First-principles data

Calculations on Au(001) on BaF2(111) (fluorite structure) with r2SCAN+rVV10 with HSE06 band edges yield an Ec − EF at the interface of 4.35 eV.